{"formula": "orthorhombic Sr₄AlSn₃", "sg": "No. 25", "xc": "r²SCAN", "permittivity at 633 nm (ε1)": 11, "permittivity at 633 nm (ε2)": 13}
{"formula": "ScRuPtGa", "sg": "F-43m", "xc": "r²SCAN", "permittivity at 633 nm (ε1)": 1.4, "permittivity at 633 nm (ε2)": 17}
{"formula": "cubic NbFe₄Ni", "sg": "No. 216", "xc": "r²SCAN", "permittivity at 633 nm (ε1)": -3.0, "permittivity at 633 nm (ε2)": 30}
{"formula": "TiGa2Al", "sg": "I-4m2", "xc": "r²SCAN", "permittivity at 633 nm (ε1)": 15, "permittivity at 633 nm (ε2)": 20}
{"formula": "orthorhombic TaNb₃Ni₂", "sg": "No. 42", "xc": "r²SCAN", "permittivity at 633 nm (ε1)": -6.0, "permittivity at 633 nm (ε2)": 27}
{"formula": "tetragonal V₂PdPt", "sg": "No. 123", "xc": "r²SCAN", "permittivity at 633 nm (ε1)": 5.7, "permittivity at 633 nm (ε2)": 32}
{"formula": "orthorhombic BaRh₅P₃", "sg": "No. 63", "xc": "r²SCAN", "permittivity at 633 nm (ε1)": 3.7, "permittivity at 633 nm (ε2)": 23}
{"formula": "tetragonal Ti₄CoRh", "sg": "No. 123", "xc": "r²SCAN", "permittivity at 633 nm (ε1)": 4.1, "permittivity at 633 nm (ε2)": 33}
{"formula": "tetragonal Ca₂MgPd₃Al₄", "sg": "No. 115", "xc": "r²SCAN", "permittivity at 633 nm (ε1)": -15, "permittivity at 633 nm (ε2)": 7.2}
{"formula": "tetragonal La₆ZnN₂", "sg": "No. 139", "xc": "r²SCAN+rVV10", "permittivity at 633 nm (ε1)": -10, "permittivity at 633 nm (ε2)": 12}
{"formula": "tetragonal Y₅Pd₄In", "sg": "No. 123", "xc": "r²SCAN", "permittivity at 633 nm (ε1)": -2.5, "permittivity at 633 nm (ε2)": 11}
{"formula": "orthorhombic Ti₃TaC₄", "sg": "No. 65", "xc": "r²SCAN", "permittivity at 633 nm (ε1)": 12, "permittivity at 633 nm (ε2)": 12}
{"formula": "rhombohedral Ca₃Ta₃NbN₈", "sg": "No. 166", "xc": "r²SCAN", "permittivity at 633 nm (ε1)": 6.2, "permittivity at 633 nm (ε2)": 0.95}
{"formula": "tetragonal Ti₂MoP₂", "sg": "No. 127", "xc": "r²SCAN", "permittivity at 633 nm (ε1)": -3.7, "permittivity at 633 nm (ε2)": 20}
{"formula": "orthorhombic Ta₃FeB₇", "sg": "No. 63", "xc": "r²SCAN", "permittivity at 633 nm (ε1)": -5.1, "permittivity at 633 nm (ε2)": 27}
{"formula": "tetragonal Sr₂Pd₄In₃Ga", "sg": "No. 115", "xc": "r²SCAN", "permittivity at 633 nm (ε1)": -13, "permittivity at 633 nm (ε2)": 9.1}
{"formula": "orthorhombic Zr₃Rh₂Pd", "sg": "No. 65", "xc": "r²SCAN", "permittivity at 633 nm (ε1)": -6.0, "permittivity at 633 nm (ε2)": 10}
{"formula": "tetragonal Mg₂Ir₅SiB₂", "sg": "No. 127", "xc": "r²SCAN", "permittivity at 633 nm (ε1)": 8.2, "permittivity at 633 nm (ε2)": 14}
{"formula": "tetragonal Sc₂Hf₂Ag", "sg": "No. 139", "xc": "r²SCAN", "permittivity at 633 nm (ε1)": -6.6, "permittivity at 633 nm (ε2)": 16}
{"formula": "L12 YPt₃", "sg": "No. 221", "xc": "r²SCAN", "permittivity at 633 nm (ε1)": 21, "permittivity at 633 nm (ε2)": 20}
{"formula": "orthorhombic PdCuZn₂", "sg": "No. 59", "xc": "r²SCAN", "permittivity at 633 nm (ε1)": -13, "permittivity at 633 nm (ε2)": 6.9}
{"formula": "tetragonal SrMgPt₂In", "sg": "No. 119", "xc": "r²SCAN", "permittivity at 633 nm (ε1)": -2.9, "permittivity at 633 nm (ε2)": 11}
{"formula": "trigonal Ti₃CAsN", "sg": "No. 164", "xc": "r²SCAN", "permittivity at 633 nm (ε1)": -4.4, "permittivity at 633 nm (ε2)": 19}
{"formula": "tetragonal Y₂Pd₄SnGe₃", "sg": "No. 115", "xc": "r²SCAN", "permittivity at 633 nm (ε1)": -7.1, "permittivity at 633 nm (ε2)": 11}